- GaHf5S8 in C2/m: DFT (r2SCAN) distance to the convex hull 121 meV atom⁻¹, atomisation energy per atom 5.70 eV/atom, density of states at the Fermi level 0.52 per eV per atom, unrenormalised electronic heat capacity coefficient 17.4 mJ/(mol K²), calculated density 6.80 g/cm³, ΔE$_f$ with SOC -1.530 eV/atom
- SrPt4In6 in I-42m: DFT (r2SCAN) distance to the convex hull 15 meV atom⁻¹, atomisation energy per atom 4.23 eV/atom, density of states at the Fermi level 0.44 per eV per atom, unrenormalised electronic heat capacity coefficient 11.6 mJ/(mol K²), calculated density 10.42 g/cm³, ΔE$_f$ with SOC -0.670 eV/atom
- Ca2Pt4ZnSb3 in P-4m2: DFT (r2SCAN) distance to the convex hull 77 meV atom⁻¹, atomisation energy per atom 4.40 eV/atom, density of states at the Fermi level 0.42 per eV per atom, unrenormalised electronic heat capacity coefficient 9.8 mJ/(mol K²), calculated density 9.97 g/cm³, ΔE$_f$ with SOC -0.769 eV/atom
- NaCl-type chromium monocarbide (CrC), -0.8% (110) biaxial strain: PBEsol+DMFT electronic heat capacity coefficient 9.696 mJ/(mol K²)